Computed values

Q: What does r²SCAN give for ZrMnPt2 (I4/mmm)?
A: The net magnetization is 0.0 Bohr magnetons per atom.

Task: estimate the r2SCAN+rVV10 result for Sb3AsS6 (Pmc21).
Answer: net magnetization 0.0 Bohr magnetons per atom

Task: estimate the r²SCAN result for ZnGa3Sb4 (I-42m).
Answer: net magnetization 0.0 Bohr magnetons per atom

Task: estimate the r²SCAN result for titanium aluminide (TiAl) (C2/m) (remark: the magnetic order is undecided).
Answer: net magnetization 0.0 Bohr magnetons per atom

Q: What does GGA-PBEsol give for Fe3Co4Pd (Pm) (-0.75% biaxial strain in the (001) plane)?
A: The net magnetization is 1.9 Bohr magnetons per atom.

Q: What does r²SCAN give for La3Co2In3 (C2/m)?
A: The net magnetization is 0.0 Bohr magnetons per atom.

Q: What does r2SCAN+U+rVV10 give for Tl3CuBr9 (Cc)?
A: The net magnetization is 0.1 Bohr magnetons per atom.

Task: estimate the r²SCAN result for Sr2TiPt4Ga3 (P-4m2).
Answer: net magnetization 0.0 Bohr magnetons per atom

Task: estimate the r2SCAN0 result for Hf7TcO16 (Fm-3m) (remark: the magnetic order is undecided).
Answer: net magnetization 0.0 Bohr magnetons per atom

Task: estimate the r2SCAN+U result for holmium orthoferrite perovskite (remark: 4f moments left out).
Answer: net magnetization 0.0 Bohr magnetons per atom
Experiment gives HoFeO3 (Pnma) a saturation moment per atom of 0.0082 μB (orthoferrite, in a saturating field, weak ferromagnetic moment of canted antiferromagnet).

Task: estimate the vdW-DF3-opt2 result for CuFeS2 (I-42d) (remark: in its own antiferromagnetic order).
Answer: net magnetization 0.0 Bohr magnetons per atom

Task: estimate the r²SCAN result for Cd2MnReO6 (Fm-3m) (remark: doubtful).
Answer: net magnetization 0.3 Bohr magnetons per atom

Task: estimate the PBEsol+SOC result for V2TiReS8 (Pmm2).
Answer: net magnetization 0.1 Bohr magnetons per atom

Task: estimate the r²SCAN result for Sc5Sb2Te2 (Cmce).
Answer: net magnetization 0.1 Bohr magnetons per atom

Task: estimate the r2SCAN+U result for Ni11V2O16 (Cm) (remark: the magnetic order is undecided).
Answer: net magnetization 0.3 Bohr magnetons per atom

Q: What does r2SCAN+rVV10 give for VS3 (P21/m)?
A: The net magnetization is 0.0 Bohr magnetons per atom.